DFT results

[r2SCAN with spin–orbit coupling] MgBaB₂O₅ in P2₁/c, No. 14: spin splitting ΔEVB = 0.00 meV, spin-splitting parameter α of the valence band = 0.00 eV Å, spin splitting of the conduction band = 0.00 meV, spin-splitting parameter α of the conduction band = 0.00 eV Å
[r2SCAN with spin–orbit coupling] Y₂Rb₂TeSe₃ in P3m1, No. 156: spin splitting ΔEVB = 0.00 meV, spin splitting of the conduction band = 0.00 meV
[r2SCAN with spin–orbit coupling] Ga₅PtLa₃O₁₄ in P321, No. 150: spin splitting ΔEVB = 19 meV, spin-splitting parameter α of the valence band = 0.15 eV Å, spin splitting of the conduction band = 73 meV
[r2SCAN with spin–orbit coupling] Ag₆ClF₇ in R3, No. 146: spin splitting ΔEVB = 57 meV, spin splitting of the conduction band = 56 meV
[r2SCAN with spin–orbit coupling] GaNaRb₂Cl₆ in P3̄m1, No. 164: spin splitting ΔEVB = 0.00 meV, spin-splitting parameter α of the valence band = 0.00 eV Å, spin splitting of the conduction band = 0.00 meV, spin-splitting parameter α of the conduction band = 0.00 eV Å
[r2SCAN with spin–orbit coupling] KB₅O₉H₂ in P2₁/c, No. 14: spin splitting ΔEVB = 0.00 meV, spin-splitting parameter α of the valence band = 0.00 eV Å, spin splitting of the conduction band = 0.00 meV, spin-splitting parameter α of the conduction band = 0.00 eV Å
[r2SCAN with spin–orbit coupling] C₁₃H₁₃NO₃S in P2₁, No. 4: spin splitting ΔEVB = 0.00 meV, spin splitting of the conduction band = 0.00 meV
[r2SCAN with spin–orbit coupling] Ti₃Ac₂Tl₂O₁₀ in I4/mmm, No. 139: spin splitting ΔEVB = 0.00 meV, spin-splitting parameter α of the valence band = 0.00 eV Å, spin splitting of the conduction band = 0.00 meV, spin-splitting parameter α of the conduction band = 0.00 eV Å
[r2SCAN with spin–orbit coupling] Bi₂BaF₁₂ in P1̄, No. 2: spin splitting ΔEVB = 0.00 meV, spin-splitting parameter α of the valence band = 0.00 eV Å, spin splitting of the conduction band = 0.00 meV, spin-splitting parameter α of the conduction band = 0.00 eV Å
[r2SCAN with spin–orbit coupling] Ca2Te2O7 in Cm: spin splitting ΔEVB = 5 meV, spin splitting of the conduction band = 14 meV, spin-splitting parameter α of the conduction band = 0.15 eV Å
[r2SCAN with spin–orbit coupling] AlLa₃O₆ in Cmc2₁, No. 36: spin splitting ΔEVB = 12 meV, spin-splitting parameter α of the valence band = 0.13 eV Å, spin splitting of the conduction band = 0.00 meV
[r2SCAN with spin–orbit coupling] C₁₆H₂₃NO₈ in P1, No. 1: spin splitting ΔEVB = 1 meV, spin splitting of the conduction band = 0.00 meV
[r2SCAN with spin–orbit coupling] C16H36Ag2N8O8 in P-1: spin splitting ΔEVB = 0.00 meV, spin-splitting parameter α of the valence band = 0.00 eV Å, spin splitting of the conduction band = 0.00 meV, spin-splitting parameter α of the conduction band = 0.00 eV Å
[r2SCAN with spin–orbit coupling] Ba8H2As4O in I4/mmm: spin splitting ΔEVB = 0.00 meV, spin-splitting parameter α of the valence band = 0.00 eV Å, spin splitting of the conduction band = 0.00 meV, spin-splitting parameter α of the conduction band = 0.00 eV Å
[r2SCAN with spin–orbit coupling] C₁₅H₁₄N₂OS in P1̄, No. 2: spin splitting ΔEVB = 0.00 meV, spin-splitting parameter α of the valence band = 0.00 eV Å, spin splitting of the conduction band = 0.00 meV, spin-splitting parameter α of the conduction band = 0.00 eV Å
[r2SCAN with spin–orbit coupling] Zr₆Ba₂BCl₁₇ in I4/m, No. 87: spin splitting ΔEVB = 0.00 meV, spin-splitting parameter α of the valence band = 0.00 eV Å, spin splitting of the conduction band = 0.00 meV, spin-splitting parameter α of the conduction band = 0.00 eV Å
[r2SCAN with spin–orbit coupling] beta-AgVO3 in C2/m: spin splitting ΔEVB = 0.00 meV, spin-splitting parameter α of the valence band = 0.00 eV Å, spin splitting of the conduction band = 0.00 meV, spin-splitting parameter α of the conduction band = 0.00 eV Å
[r2SCAN with spin–orbit coupling] AlBiTeO₆ in P3̄1c, No. 163: spin splitting ΔEVB = 0.00 meV, spin-splitting parameter α of the valence band = 0.00 eV Å, spin splitting of the conduction band = 0.00 meV, spin-splitting parameter α of the conduction band = 0.00 eV Å
[r2SCAN with spin–orbit coupling] K2NaAg3(CN)6 in P-31m: spin splitting ΔEVB = 0.00 meV, spin-splitting parameter α of the valence band = 0.00 eV Å, spin splitting of the conduction band = 0.00 meV, spin-splitting parameter α of the conduction band = 0.00 eV Å
[r2SCAN with spin–orbit coupling] N₆H₁₅Ta₂Cl₇ in Cmcm, No. 63: spin splitting ΔEVB = 0.00 meV, spin-splitting parameter α of the valence band = 0.00 eV Å, spin splitting of the conduction band = 0.00 meV, spin-splitting parameter α of the conduction band = 0.00 eV Å
[r2SCAN with spin–orbit coupling] RbMgAuTe2 in Cmme: spin splitting ΔEVB = 0.00 meV, spin-splitting parameter α of the valence band = 0.00 eV Å, spin splitting of the conduction band = 0.00 meV, spin-splitting parameter α of the conduction band = 0.00 eV Å
[r2SCAN with spin–orbit coupling] InB₃O₆ in C2, No. 5: spin splitting ΔEVB = 0.00 meV, spin splitting of the conduction band = 0.00 meV
[r2SCAN with spin–orbit coupling] C₄H₄N₂OS in P2₁/c, No. 14: spin splitting ΔEVB = 0.00 meV, spin-splitting parameter α of the valence band = 0.00 eV Å, spin splitting of the conduction band = 0.00 meV, spin-splitting parameter α of the conduction band = 0.00 eV Å
[r2SCAN with spin–orbit coupling] CdMgSrBr₆ in P3̄1c, No. 163: spin splitting ΔEVB = 0.00 meV, spin-splitting parameter α of the valence band = 0.00 eV Å, spin splitting of the conduction band = 0.00 meV, spin-splitting parameter α of the conduction band = 0.00 eV Å